{"formula": "RuTiO₄", "sg": "#113", "xc": "PBEsol", "cell volume V (Z = 2) [Å³]": 124.0}
{"formula": "AlSi₂C₂N", "sg": "#160", "xc": "r2SCAN", "unit cell volume (hexagonal axes) [Å³]": 186.8, "number of atoms in the cell": 18}
{"formula": "LuZnGa2", "sg": "P4/mmm", "xc": "HSE06", "conventional cell volume [Å³]": 72.75, "number of atoms in the cell": 4}
{"formula": "Mg₃STe₂", "sg": "#44", "xc": "PET-OMAD-S (machine-learned potential)", "unit cell volume [Å³]": 351.1, "number of formula units Z": 2}
{"formula": "Sc₂Si₂O₇", "sg": "#62", "xc": "r2SCAN+rVV10", "volume of the conventional unit cell (44 atoms) [Å³]": 484.4, "volume per atom [Å³]": 11.01}
{"formula": "B₂PN", "sg": "#115", "xc": "r2SCAN", "conventional cell volume [Å³]": 34.83, "number of atoms in the cell": 4, "volume per atom [Å³]": 8.708}
{"formula": "Ti₂W₂Si₃Ge", "sg": "#25", "xc": "MS2", "conventional cell volume [Å³]": 117.1, "number of atoms in the cell": 8}
{"formula": "wurtzite BeTe", "xc": "HSE06", "volume of the unit cell [Å³]": 89.18, "number of atoms in the cell": 4}
{"formula": "V₂ZnO₆", "sg": "#5", "xc": "MACE-MPA-0 (machine-learned potential)", "volume of the unit cell [Å³]": 269.1, "number of formula units Z": 2}
{"formula": "SiZrSnS6", "sg": "P3m1", "xc": "rev-vdW-DF2", "volume of the conventional unit cell [Å³]": 183.1, "number of formula units Z": 1}
{"formula": "Ho₄C₂As", "sg": "#63", "xc": "r2SCAN", "unit cell volume [Å³]": 554.7, "number of formula units Z": 4}
{"formula": "AgCu₂Au₂Ni₄", "sg": "#8", "xc": "EAM (force field)", "conventional cell volume (18 atoms) [Å³]": 240.3}
{"formula": "Be", "sg": "#194", "xc": "HSE06+D3", "cell volume V (2 atoms) [Å³]": 14.82}
{"formula": "K2WOF4", "sg": "Cmcm", "xc": "r2SCAN", "cell volume V (Z = 4) [Å³]": 547.9}
{"formula": "RhCo₇", "sg": "#44", "xc": "MACE-MPA-0 (machine-learned potential)", "volume of the unit cell [Å³]": 183.1, "number of formula units Z": 2}
{"formula": "Pt₃Pu", "sg": "#123", "xc": "MACE-MPA-0 (machine-learned potential)", "remark": "not the ground state", "cell volume [Å³]": 71.84, "number of atoms in the cell": 4, "volume per atom [Å³]": 17.96}
{"formula": "L12 TiAl3", "sg": "Pm-3m", "xc": "PBEsol", "conventional cell volume [Å³]": 61.58, "number of atoms in the cell": 4, "volume per atom [Å³]": 15.40}
{"formula": "Ni₄PtFeMn₄", "sg": "#99", "xc": "PBEsol", "unit cell volume (Z = 1) [Å³]": 120.5, "volume per atom [Å³]": 12.05}
{"formula": "W2Ni4Al3Ge3", "sg": "I4/mmm", "xc": "r2SCAN", "unit cell volume (24 atoms) [Å³]": 313.9, "volume per atom [Å³]": 13.08}
{"formula": "MgZnTe2", "sg": "P63mc", "xc": "PET-OMAD-S+D3(BJ) (machine-learned potential)", "unit-cell volume [Å³]": 235.4, "number of formula units Z": 2, "volume per atom [Å³]": 29.42}
{"formula": "Ti2WO6", "sg": "P-31m", "xc": "r2SCAN+U+rVV10", "conventional cell volume [Å³]": 95.40, "number of atoms in the cell": 9}
{"formula": "Ni₂HoB₂", "sg": "#15", "xc": "r2SCAN", "volume of the unit cell (Z = 4) [Å³]": 236.8}
{"formula": "ReSeS", "sg": "#2", "xc": "r2SCAN+rVV10", "conventional cell volume [Å³]": 236.5, "number of formula units Z": 4}
{"formula": "W₃Ti₂N₅", "sg": "#40", "xc": "PBEsol", "conventional cell volume [Å³]": 388.0, "number of formula units Z": 4, "volume per atom [Å³]": 9.700}